- Pt(110) (Fm-3m)/Hg<sub>2</sub>GeSe<sub>4</sub>(001) (I-4) interface, coincidence cell 2: r²SCAN+rVV10 (remark: this method failed a lab check: work of separation) work of separation per unit area 1.89 J/m^2
- P4/mmm TiAl(101) on P2/c YTaO4(001): r²SCAN+rVV10 (remark: this method failed a lab check: work of separation) work of separation per unit area 2.02 J/m^2
- GaP(110) (F-43m)/ZrCoBi(110) (F-43m) interface: r²SCAN+rVV10 work of separation per unit area 1.63 J/m^2, closest atomic contact across the interface 2.24 Å, dipole potential step across the interface 0.98 eV
- BiFeO<sub>3</sub>(11-20) (R3c)/AlSb(110) (F-43m) interface: r²SCAN+rVV10 work of separation per unit area 1.33 J/m^2, closest atomic contact across the interface 1.75 Å, dipole potential step across the interface -1.46 eV
- Gd<sub>2</sub>Ti<sub>2</sub>O<sub>7</sub>(100) (Fd-3m)/Ag<sub>2</sub>BaSnS<sub>4</sub>(001) (I222) interface: r²SCAN+rVV10 work of separation per unit area 0.90 J/m^2, closest atomic contact across the interface 2.52 Å, dipole potential step across the interface -0.40 eV
- Ag<sub>2</sub>F(10-10) (P-3m1)/InN(10-10) (P6<sub>3</sub>mc) interface, coincidence cell 2: r²SCAN+rVV10 (remark: this method failed a lab check: work of separation) work of separation per unit area 2.07 J/m^2
- KLaS<sub>2</sub>(10-14) (R-3m)/MoSe<sub>2</sub>(0001) (P6<sub>3</sub>/mmc) interface, coincidence cell 2: r²SCAN+rVV10 work of separation per unit area 0.351 J/m^2, closest atomic contact across the interface 3.41 Å, dipole potential step across the interface -0.215 eV
- Cu<sub>2</sub>SnTe<sub>3</sub>(101) (Imm2)/HfO<sub>2</sub>(101) (P4<sub>2</sub>/nmc) interface: r²SCAN+rVV10 (remark: this method failed a lab check: work of separation) work of separation per unit area 0.657 J/m^2
- Cr<sub>2</sub>AlC(10-10) (P6<sub>3</sub>/mmc)/PbS(100) (Fm-3m) interface: r²SCAN+rVV10 (remark: this method failed a lab check: work of separation) work of separation per unit area 0.92 J/m^2
- film of NiAl(110) on tetragonal zirconia-structured ZrO<sub>2</sub>(001): r²SCAN+rVV10 (remark: this method failed a lab check: a work of adhesion's change between two substrates) interface separation energy 0.910 J/m^2, W<sub>ad</sub> (capped at 2γ_metal) 0.912 J/m^2, contact angle θ 123 °
- TaB<sub>2</sub>(10-12) (P6/mmm)/ScN(100) (Fm-3m) interface: r²SCAN+rVV10 (remark: this method failed a lab check: work of separation) work of separation per unit area 2.99 J/m^2
- film of Ag(001) on baddeleyite-structured HfO<sub>2</sub>(−111): r²SCAN+rVV10 (remark: this method failed a lab check: a work of adhesion's change between two substrates) interface separation energy 0.790 J/m^2, W<sub>ad</sub> (capped at 2γ_metal) 0.792 J/m^2, contact angle θ 113 °
- Fm-3m CdF2(110) on I-42d CuBSe2(101): r²SCAN+rVV10 work of separation per unit area 0.640 J/m^2, closest atomic contact across the interface 2.02 Å, dipole potential step across the interface -0.538 eV
- BaTiO<sub>3</sub>(11-20) (R3m)/SrSnO<sub>3</sub>(001) (Pnma) interface: r²SCAN+rVV10 work of separation per unit area 2.94 J/m^2, closest atomic contact across the interface 2.02 Å, dipole potential step across the interface -0.41 eV
- Be<sub>2</sub>C(111) (Fm-3m)/PrAlO<sub>3</sub>(10-11) (R-3c) interface: r²SCAN+rVV10 work of separation per unit area 1.30 J/m^2, closest atomic contact across the interface 1.61 Å, dipole potential step across the interface 1.25 eV
- CoSi<sub>2</sub>(111) (Fm-3m)/YPt<sub>3</sub>(111) (Pm-3m) interface: r²SCAN+rVV10 work of separation per unit area 3.50 J/m^2, closest atomic contact across the interface 2.33 Å, work function difference (film minus the substrate) 0.811 eV
- film of RuAl(110) on N-terminated tungsten carbide-structured TaN(0001): r²SCAN+rVV10 (remark: this method failed its lab check) interface separation energy 3.93 J/m^2, W<sub>ad</sub> (capped at 2γ_metal) 3.93 J/m^2, contact angle θ 63 °
- AgGaSe<sub>2</sub>(103) (I-42d)/CuInSe<sub>2</sub>(103) (I-42d) interface, coincidence cell 2: r²SCAN+rVV10 work of separation per unit area 1.35 J/m^2, closest atomic contact across the interface 2.40 Å
- TaS<sub>2</sub>(0001) (P6<sub>3</sub>/mmc)/Cu(111) (Fm-3m) interface: r²SCAN+rVV10 work of separation per unit area 1.65 J/m^2, closest atomic contact across the interface 2.21 Å, work function difference (film minus the substrate) 1.20 eV
- FeP<sub>2</sub>(001) (Pnnm)/MoSe<sub>2</sub>(0001) (P6<sub>3</sub>/mmc) interface: r²SCAN+rVV10 work of separation per unit area 0.794 J/m^2, closest atomic contact across the interface 2.42 Å, dipole potential step across the interface 0.179 eV
- F-43m GaAs(111)B on P63/mmc SrIn2P2(0001): r²SCAN+rVV10 work of separation per unit area 1.60 J/m^2, closest atomic contact across the interface 2.57 Å, dipole potential step across the interface 0.969 eV
- HfC(100) (Fm-3m)/Rb<sub>2</sub>HgO<sub>2</sub>(001) (I4/mmm) interface: r²SCAN+rVV10 (remark: this method failed a lab check: work of separation) work of separation per unit area 0.29 J/m^2
- KHoS<sub>2</sub>(10-14) (R-3m)/SrTiO<sub>3</sub>(110) (Pm-3m) interface: r²SCAN+rVV10 work of separation per unit area 0.777 J/m^2, closest atomic contact across the interface 2.22 Å, dipole potential step across the interface 0.0133 eV
- Pm-3m HfRu(110) on I41/a SrAu2O4(112): r²SCAN+rVV10 (remark: this method failed a lab check: work of separation) work of separation per unit area 5.92 J/m^2
- Cm AlGa3N4(010) [wurtzite (11-20)] on Fm-3m CaO(100): r²SCAN+rVV10 work of separation per unit area 0.90 J/m^2, closest atomic contact across the interface 1.84 Å, dipole potential step across the interface 2.22 eV
- Os(10-10) (P6<sub>3</sub>/mmc)/BaZrO<sub>3</sub>(100) (Pm-3m) interface: r²SCAN+rVV10 (remark: this method failed a lab check: work of separation) work of separation per unit area 2.01 J/m^2
- R-3m KPrO2(0001) on Immm CsS(011): r²SCAN+rVV10 work of separation per unit area 0.488 J/m^2, closest atomic contact across the interface 2.95 Å, dipole potential step across the interface -1.29 eV
- TbAs(100) (Fm-3m)/CaSe(100) (Fm-3m) interface: r²SCAN+rVV10 (remark: this method failed a lab check: work of separation) work of separation per unit area 1.39 J/m^2
- CdCl<sub>2</sub>(0001) (R-3m)/Ta<sub>3</sub>N<sub>5</sub>(001) (Cmcm) interface: r²SCAN+rVV10 work of separation per unit area 0.336 J/m^2, closest atomic contact across the interface 2.89 Å, dipole potential step across the interface -0.640 eV
- Fm-3m Pt(100) on Pmn21 AgCd2GaS4(010), fit 3: r²SCAN+rVV10 (remark: this method failed a lab check: work of separation) work of separation per unit area 1.86 J/m^2
- F-43m GaAs(100) on I4mm Pb2ZrTiO6(110) [perovskite (100)]: r²SCAN+rVV10 work of separation per unit area 1.22 J/m^2, closest atomic contact across the interface 1.88 Å, dipole potential step across the interface 1.07 eV
- P63/mmc GaSe(0001) on R-3m NaTlO2(10-11): r²SCAN+rVV10 work of separation per unit area 0.29 J/m^2, closest atomic contact across the interface 2.82 Å, dipole potential step across the interface 0.35 eV